Ag2SiTe3 (space group Cm) by DFT (PBEsol) → conventional cell volume (Z = 4) 710.5 Å³
GaAlP2 (space group #115) by DFT (PBEsol) → conventional cell volume 81.08 Å³, number of formula units Z 1
CaLaAsTe (space group R3m) by r2SCAN+rVV10 → conventional cell volume (hexagonal axes) 369.4 Å³, number of formula units Z 3, volume per atom 30.78 Å³
InGa3N4 (space group #6) by RPBE → conventional cell volume 105.6 Å³, number of formula units Z 1
Li2AgAuS2 (space group #12) by r2SCANh → conventional cell volume 233.5 Å³, number of formula units Z 2, volume per atom 19.46 Å³
NbPdAu7 (space group #44) by PET-OMAD-S (machine-learned potential) → conventional cell volume 300.4 Å³, number of formula units Z 2
CuY2SnS6 (space group P-6m2) by PET-OMat-S (machine-learned potential) → conventional cell volume (10 atoms) 239.4 Å³
Tl3Ce2MnSe6 (space group #12) by r2SCAN+rVV10 → conventional cell volume 683.0 Å³, number of atoms in the cell 24
Sr2Mn2OSe2F2 (space group #139) by DFT (r2SCAN) → conventional cell volume (Z = 2) 323.3 Å³
Ge3Si11 (space group #44) by DFT (r2SCAN) → conventional cell volume 578.2 Å³, number of formula units Z 2, volume per atom 20.65 Å³
Ta2Mo2SeTe7 (space group #6) by r2SCAN+rVV10 → conventional cell volume 307.7 Å³, number of formula units Z 1
Sn2GeSi (space group #156) by PET-OMAD-S (machine-learned potential) → conventional cell volume 220.9 Å³, number of formula units Z 2
Sn2PbO4 (space group #135) by DFT (PBEsol) → conventional cell volume (Z = 4) 496.2 Å³, volume per atom 17.72 Å³
Zn3S2Se (space group #10) by DFT (LDA) → conventional cell volume 201.9 Å³, number of formula units Z 2
otavite (cadmium(II) carbonate) (space group #167) by r2SCANh → conventional cell volume (hexagonal axes) 342.6 Å³, number of atoms in the cell 30
Lu3Ir (space group #62) by r2SCAN+rVV10 → conventional cell volume 385.9 Å³, number of formula units Z 4
Ta18W12TlIn5 (space group #25) by DFT (r2SCAN) → conventional cell volume 672.8 Å³, number of atoms in the cell 36
Na3TmPb2Bi2 (space group #69) by DFT (PBE) → conventional cell volume 908.5 Å³, number of formula units Z 4, volume per atom 28.39 Å³
L12 TiNi3 (space group #221) by DFT (r2SCAN) → conventional cell volume (Z = 1) 45.56 Å³
Zr2V2SSe7 (space group #156) by rev-vdW-DF2 → conventional cell volume 266.7 Å³, number of formula units Z 1
RbLaThTiO6 (space group #129) by DFT (r2SCAN) → conventional cell volume (Z = 2) 304.6 Å³, volume per atom 15.23 Å³
HgF4 (mercury(IV) fluoride) (space group #64) by DFT (r2SCAN) → conventional cell volume (20 atoms) 305.8 Å³
VTa3 (space group #123) by hybrid DFT (HSE06) → conventional cell volume (4 atoms) 67.82 Å³
EuCd2 (space group #74) by DFT (r2SCAN) → conventional cell volume (12 atoms) 328.4 Å³
K4Sm3NpS8 (space group #166) by r2SCAN+rVV10 → conventional cell volume (hexagonal axes, 48 atoms) 1283 Å³
L12 NbIr3 by DFT (LDA) → conventional cell volume 57.19 Å³, number of atoms in the cell 4
PNHBr5 (space group Cm) by r2SCAN+D4 → conventional cell volume (Z = 2) 494.6 Å³
InGa3P4 (space group #156) by PET-MAD-S 1.6 (machine-learned potential) → conventional cell volume 345.4 Å³, number of formula units Z 2, volume per atom 21.59 Å³
AlNb2W3 (space group #10) by DFT (PBEsol) → conventional cell volume 96.50 Å³, number of atoms in the cell 6
ZnInGaTe4 (space group #82) by r2SCAN+rVV10 → conventional cell volume (Z = 2) 447.7 Å³
HfZr2CN2 (space group #156) by DFT (PBEsol) → conventional cell volume 71.86 Å³, number of formula units Z 1, volume per atom 11.98 Å³
Ca10AgO2(PO4)6 (space group #147) by DFT (r2SCAN) → conventional cell volume (43 atoms) 530.6 Å³, volume per atom 12.34 Å³